Computed values

Pr₂NiMnO₆ [#14]
functional: r²SCAN+U
minimum optical phonon frequency at q = 0: 85 cm-1